When hexagonal AgRhSe₂ (P6₃/mmc) is calculated with DFT-r2SCAN, the electrons per atom (filled shells, Ag 4d) is 9.8, the band centre from the valence band top (filled shells, Ag 4d) is -3.94 eV, the electrons per atom (filled shells, Rh 4d) is 8.0, the band centre from the valence band top (filled shells, Rh 4d) is -2.45 eV, the electrons per atom (filled shells, Se 4p) is 4.4 and the band centre from the valence band top (filled shells, Se 4p) is -3.41 eV.

When Cs3KTe2 (P-4m2) is calculated with r²SCAN+rVV10, the electrons per atom (filled shells, Cs 5p) is 6.0, the band centre from the valence band top (filled shells, Cs 5p) is -8.52 eV, the electrons per atom (filled shells, K 3p) is 6.0, the band centre from the valence band top (filled shells, K 3p) is -14.15 eV, the electrons per atom (filled shells, Te 5s) is 1.8 and the band centre from the valence band top (filled shells, Te 5s) is -8.93 eV.

When rhombohedral Rb₆PaO₆ (R3̄) is calculated with DFT-r2SCAN, the electrons per atom (filled shells, Rb 4p) is 5.9, the band centre from the Fermi level (filled shells, Rb 4p) is -10.44 eV, the electrons per atom (filled shells, Pa 6d) is 1.8, the band centre from the Fermi level (filled shells, Pa 6d) is -2.12 eV, the electrons per atom (filled shells, Pa 5f) is 1.6 and the band centre from the Fermi level (filled shells, Pa 5f) is -1.14 eV.

When tetragonal La₂Ir₄PdGe₃ (P4̄m2) is calculated with DFT-r2SCAN, the electrons per atom (filled shells, La 5d) is 2.1, the band centre from the Fermi level (filled shells, La 5d) is -2.94 eV, the electrons per atom (filled shells, La 4f) is 0.2, the band centre from the Fermi level (filled shells, La 4f) is -2.03 eV, the electrons per atom (filled shells, Ir 5d) is 8.1 and the band centre from the Fermi level (filled shells, Ir 5d) is -2.87 eV.

We ran r²SCAN+rVV10 on tetragonal Ba₇Bi₃O₂ (I4/mmm) and found that its electrons per atom (filled shells, Ba 5p) is 5.9, its band centre from the Fermi level (filled shells, Ba 5p) is -14.83 eV, its electrons per atom (filled shells, Bi 6s) is 1.8, its band centre from the Fermi level (filled shells, Bi 6s) is -10.89 eV, its electrons per atom (filled shells, Bi 6p) is 4.8 and its band centre from the Fermi level (filled shells, Bi 6p) is -2.43 eV.

We ran DFT-r2SCAN on hexagonal YHf₅ (P6̄2m) and found that its electrons per atom (filled shells, Y 4d) is 2.3, its band centre from the Fermi level (filled shells, Y 4d) is -1.65 eV, its electrons per atom (filled shells, Hf 5d) is 3.0 and its band centre from the Fermi level (filled shells, Hf 5d) is -1.47 eV.

We ran DFT-r2SCAN on Nb12AuAl3 (Pmmm) and found that its electrons per atom (filled shells, Nb 4d) is 4.3, its band centre from the Fermi level (filled shells, Nb 4d) is -1.89 eV, its electrons per atom (filled shells, Au 5d) is 9.3, its band centre from the Fermi level (filled shells, Au 5d) is -5.86 eV, its electrons per atom (filled shells, Al 3p) is 2.2 and its band centre from the Fermi level (filled shells, Al 3p) is -2.54 eV.

When TlTcCl4 (P-1) is calculated with r²SCAN+rVV10, the electrons per atom (filled shells, Tl 6s) is 1.9, the band centre from the valence band top (filled shells, Tl 6s) is -3.35 eV, the electrons per atom (filled shells, Tl 6p) is 0.8, the electrons per atom (filled shells, Tc 4d) is 5.4, the band centre from the valence band top (filled shells, Tc 4d) is -3.23 eV and the electrons per atom (filled shells, Cl 3p) is 5.3.